Q: What does r²SCAN+U give for Mo$_3$V$_2$O$_{14}$ (Pmn2$_1$, orthorhombic)?
A: The density is 3.95 g/cm³ and the energy above competing phases is 24 meV/atom.

Task: estimate the vdW-DF3-opt2 result for 1T-molybdenum disulfide.
Answer: density 5.08 g/cm³, energy above competing phases 269 meV/atom and states at Fermi level 0.44 per eV per atom
Measurements on MoS2 (molybdenite, P63/mmc) find a density of 5.05 g/cm³ (calculated from X-ray cell).

Task: estimate the r²SCAN+U result for MoLa$_3$O$_7$ (Pmn2$_1$, orthorhombic).
Answer: density 6.33 g/cm³

Task: estimate the DFT-r2SCAN result for Sn$_7$Ce$_3$ (Cmmm, orthorhombic).
Answer: density 7.56 g/cm³